Computed values

Q: What does r2SCAN give for monoclinic Na<sub>2</sub>O<sub>3</sub>S [P2<sub>1</sub>/c, no. 14]?
A: The calculated density is 2.720 g/cm3, the nearest-neighbor distance averaged over all atoms is 1.804 Å, the lattice parameter a is 5.436 Å, the cell length b is 6.012 Å, the lattice constant c is 10.85 Å and the β (conventional cell) is 119.8 degrees.
Experiment gives Na2O3S (P-3) a density of 2.63 g/cm³ (288 to 298 K).

Q: What does optB88-vdW give for BaLaPd2Ga2 [P-3m1]?
A: The mean atomic volume is 24.9 Å³/atom.

Q: What does r²SCAN+rVV10 give for Fd-3m CoAl2O4(100) on Fm-3m LiF(100)?
A: The W<sub>sep</sub> is 0.78 J/m², the shortest film–substrate distance is 1.76 Å and the dipole-induced potential shift at the interface is 0.73 eV.

Task: estimate the r2SCAN result for d-type CuF<sub>3</sub>K (remark: without LO-TO splitting).
Answer: ω<sub>max</sub>(Γ) 493 1/cm